compound; symmetry; case; expt.; functional; result
tungsten sulfide selenide (WSeS); P-6m2; (2,2) superlattice; -; PBE+D3(BJ); "modulus of rigidity (Hill average) 47.58 GPa; polycrystalline Young's modulus (Hill) 113.6 GPa; Voigt-Reuss-Hill Poisson ratio ν_VRH 0.194"
half-Heusler LiInSn; F-43m; -; -; DFT (PBEsol); "Voigt-Reuss-Hill Poisson ratio ν_VRH 0.255; polycrystalline longitudinal elastic wave velocity v_l 3.610 km s⁻¹; shear sound speed (polycrystalline) 2.072 km s⁻¹; Debye temperature (elastic) 234.8 K"
VTiCSe; Pnma; -; -; DFT (PBE); magnetic moment 0.00 μB/atom
2H-aluminium nitride; -; -; thermal conductivity 2.85 W/(cm K) (2H), thermal conductivity 285 W/(m K) (300 K), thermal conductivity 2.5 W/(cm K) (wurtzite, single crystal, 300 K); DFT (PBEsol); "softest optical mode frequency at q = 0 (negative if unstable) 233.4 1/cm; direction-averaged lattice contribution to the thermal conductivity at room temperature 310.9 W/mK; κ_lat ⊥ c at room temperature 320.4 W/mK; lattice thermal conductivity κ_L along c at room temperature 292.0 W/mK; orientation-averaged phonon thermal conductivity at room temperature for isotopically pure material 311.3 W/mK"
rock-salt LaS; Fm-3m; at 2 GPa; -; DFT (r2SCAN); "density of states within about 0.2 eV of the Fermi energy 0.535 states/eV per atom; Fermi velocity averaged over the Fermi surface 7.450 10⁵ m/s; Drude ħω_p (rms average over x, y and z) 5.942 eV; product of resistivity and electron mean free path, averaged over directions 11.10 10⁻¹⁶ Ω m²"
HfCa2S4; Cmmm; -; -; r2SCAN+rVV10; "ρ 3.75 g cm⁻³; E_hull (compound itself excluded from the hull) 11 meV per atom; cohesive energy 5.53 eV/atom"
Ni4La3Ge4; Immm; -; -; PBEsol+DMFT at 600 K with a fixed double counting, paramagnetic; "paramagnetic DMFT band gap 0.0 eV; m*/m_band (DMFT) 1.2; Sommerfeld coefficient γ per formula unit from DMFT 23.9 mJ/(mol K²); max. local √⟨m_z²⟩ (DMFT) 1.01 μ_B; maximum persistent local magnetic moment along one axis in the paramagnetic state (DMFT) 0.1 μ_B"
wurtzite carborundum; -; [0001]–[11-20] shear strain: +2.25%; unstrained SiC (α, wurtzite, P63mc): electron mass 0.6 m_e; GFN1-xTB (tight binding); effective mass of electrons 0.55 m_e
KCrThS4; I4mm; -; -; r2SCAN+rVV10; magnetic moment 0.43 μB/atom
SnSe:Li ([Li] = 10^19.41 cm⁻³, growth temperature 570 °C, anion share 1); -; -; -; r2SCAN; "base-10 logarithm of the hole concentration per cm³ 20.18; log₁₀ of the charge carried by compensating defects in e per cm³ 14.53; log₁₀ of the solubility C_sol in cm⁻³ 20.21; chemical-potential supersaturation -0.172 eV"
CN|Si2|CH3 at +1.9% strain with 21×10¹² electrons per cm²; -; -; -; LDA (rigid bands); "energy-gap Stark shift 6 meV; applied gate bias -1.99 V; capacitive equivalent thickness 1.73 nm"
Zr2Ti2Cu3; P6/mmm; -; -; DFT (PBEsol); "ω_ln 16.5 meV; defect-free London length λ_L 62 nm; ξ_0 (clean limit) 29 nm; Fermi-surface variation of the superconducting energy gap Δ 73 %; product λ⟨ω²⟩ of EPC constant and mean square phonon frequency 282 meV²"